Calculations on Cl3Sc (space group Pm-3m, No. 221) with LDA yield a unit-cell volume of 115.0 Å³ and a number of atoms in the cell of 4.
Calculations on AsCdPd5 (space group P4/mmm, No. 123) with HSEsol yield a unit-cell volume of 109.0 Å³, a number of atoms in the cell of 7 and a volume per atom of 15.58 Å³.
With r2SCAN+D3(BJ), we obtain for C3IN (space group P21/m, No. 11) a unit-cell volume (10 atoms) of 211.4 Å³.
With LAK, we obtain for HfO2PbS (space group P4/mmm, No. 123) a unit-cell volume (Z = 1) of 88.64 Å³ and a volume per atom of 17.73 Å³.